PBEsol predicts that BiSn4As2 (space group C2/m) has a unit cell volume (14 atoms) of 370.8 Å³ and a volume per atom of 26.49 Å³. r2SCAN predicts that PaNdO4 (space group I4_1/amd) has a unit cell volume (24 atoms) of 327.6 Å³ and a volume per atom of 13.65 Å³. PET-OMat-S (machine-learned potential) gives Mg3AsBi (space group Cmme) a unit cell volume (Z = 4) of 549.8 Å³ and a volume per atom of 27.49 Å³. BLYP predicts that cubic perovskite lithium metatantalate has a unit cell volume of 63.28 Å³ and a number of formula units Z of 1. r²SCAN+rVV10 gives Ag6SeCl12 (space group R-3) a unit cell volume (hexagonal axes, 57 atoms) of 1314 Å³ and a volume per atom of 23.05 Å³. r2SCAN predicts that D022 Pt3V (space group I4/mmm) has a unit cell volume (8 atoms) of 117.8 Å³ and a volume per atom of 14.73 Å³. PBE+U gives Gd6Hf3W4Fe (space group P63/mmc) a unit cell volume of 634.8 Å³ and a number of formula units Z of 2. PBEsol gives InCdNi3S2 (space group R-3m) a unit cell volume (hexagonal axes, Z = 3) of 328.2 Å³. r2SCAN gives CeRe2SiC (space group Cmcm) a unit cell volume of 319.6 Å³ and a number of atoms in the cell of 20. r2SCAN predicts that ScGe2TaO8 (space group I-4) has a unit cell volume of 239.8 Å³, a number of atoms in the cell of 24 and a volume per atom of 9.993 Å³. PET-OMat-S (machine-learned potential) gives V2Ag2MgBaO8 (space group P-3) a unit cell volume of 199.4 Å³ and a number of atoms in the cell of 14. r²SCAN+rVV10 predicts that CsIBr2 (space group R-3m) has a unit cell volume (hexagonal axes) of 460.4 Å³, a number of formula units Z of 3 and a volume per atom of 38.37 Å³.